Simulation summary

compound	symmetry	functional	remark	result
amorphous (HfO2)0.809(La2O3)0.093(SiO2)0.098	-	r²SCAN+rVV10	a learned potential made the glass	vibrational entropy at 300 K 2.49 k_B per atom; zero-point energy 68.0 meV/atom
Sc5Al	Cmmm	r²SCAN	-	energy above hull 56 meV/atom; cohesive energy 4.10 eV/atom; states at Fermi level 0.54 per eV per atom; unenhanced Sommerfeld coefficient 7.68 mJ/(mol K²); density 3.03 g/cm³